Q: What does r2SCAN+rVV10 give for zinc tin antimonide (space group P-4m2)?
A: The L* (CIELAB colour) is 69, the CIE 1976 a* coordinate is 2, the yellowness (b*) is -6 and the chroma (C*$_{ab}$) is 6.

Q: What does DFT-r2SCAN give for nickel monoaluminide (space group Pmmn)?
A: The L* (CIELAB colour) is 71, the CIE 1976 a* coordinate is -2, the yellowness (b*) is 1 and the chroma (C*$_{ab}$) is 2.

Q: What does DFT-r2SCAN give for LaZrCu (space group Cmcm)?
A: The L* (CIELAB colour) is 81, the CIE 1976 a* coordinate is -1, the yellowness (b*) is -2 and the chroma (C*$_{ab}$) is 2.

Q: What does DFT-r2SCAN give for Pd2AuZn4 (space group I4/mmm)?
A: The L* (CIELAB colour) is 89, the CIE 1976 a* coordinate is -2, the yellowness (b*) is 18 and the chroma (C*$_{ab}$) is 18.

Q: What does DFT-r2SCAN give for ZnCuPtMn (space group F-43m)?
A: The L* (CIELAB colour) is 80, the CIE 1976 a* coordinate is 0.00, the yellowness (b*) is -2 and the chroma (C*$_{ab}$) is 2.

Q: What does DFT-r2SCAN give for Ca2NiRhSn4 (space group Amm2)?
A: The L* (CIELAB colour) is 74, the CIE 1976 a* coordinate is 1, the yellowness (b*) is 0.00 and the chroma (C*$_{ab}$) is 1.

Q: What does DFT-r2SCAN give for Al$_{5}$NiMg (space group P4/mmm)?
A: The L* (CIELAB colour) is 88, the CIE 1976 a* coordinate is -2, the yellowness (b*) is 4 and the chroma (C*$_{ab}$) is 5.

Q: What does r2SCAN+U give for Nb$_{2}$Ti$_{2}$SrO$_{6}$ (space group P4/mmm)?
A: The L* (CIELAB colour) is 69, the CIE 1976 a* coordinate is -2, the yellowness (b*) is 3 and the chroma (C*$_{ab}$) is 4.

Task: estimate the DFT-r2SCAN result for MgIr2Ge (space group Fm-3m).
Answer: L* (CIELAB colour) 75, CIE 1976 a* coordinate 3, yellowness (b*) 0.00 and chroma (C*$_{ab}$) 3

Task: estimate the DFT-r2SCAN result for TiLaB$_{4}$ (space group P6/mmm).
Answer: L* (CIELAB colour) 78, CIE 1976 a* coordinate -3, yellowness (b*) 1 and chroma (C*$_{ab}$) 3

Task: estimate the DFT-r2SCAN result for Ag6Au3In2 (space group C2/m).
Answer: L* (CIELAB colour) 90, CIE 1976 a* coordinate 2, yellowness (b*) 9 and chroma (C*$_{ab}$) 9

Q: What does DFT-r2SCAN give for V$_{4}$CAs$_{2}$N (space group P-3m1)?
A: The L* (CIELAB colour) is 78, the CIE 1976 a* coordinate is 0.00, the yellowness (b*) is 6 and the chroma (C*$_{ab}$) is 6.